Crystal  Space group  Functional  Energy spacing of the two uppermost valence bands [eV]
Y2MgPdO6  R-3, no. 148  DFT (r2SCAN)  0.39
SrCd(OH)2Cl2  P3m1, no. 156  r2SCAN+rVV10  0.08
C8H4N8  P2_1, no. 4  r2SCAN+rVV10  0.00
C12H17ClO3  P-1, no. 2  r2SCAN+rVV10  0.00
BaZnSiS4  Fdd2, no. 43  r2SCAN+rVV10  0.00
FrYPo2  P6_3/mmc, no. 194  r2SCAN+rVV10  0.00
aluminium antimonide (AlSb)  P4_2/mnm, no. 136  r2SCAN+rVV10  0.00
caesium tetrachloropalladate(II) (Cs2PdCl4)  P4/mmm, no. 123  r2SCAN+rVV10  0.00
LaRhTe  F-43m, no. 216  r2SCAN+rVV10  0.00
C7H13Cl2Mo2NO6  P-1, no. 2  r2SCAN+rVV10  0.06
CdSc2S4  Fd-3m  DFT (r2SCAN)  0.00
Tl3AgMo2O8  P-3m1, no. 164  DFT (r2SCAN)  0.00
CdTe  Pbca  r2SCAN+rVV10  0.07
K2BaCdBiSb  Pmc2_1, no. 26  r2SCAN+rVV10  0.00
Sc2PaIO8  Cmmm  DFT (r2SCAN)  1.33
RbAgB2Cl8  R-3, no. 148  r2SCAN+rVV10  0.07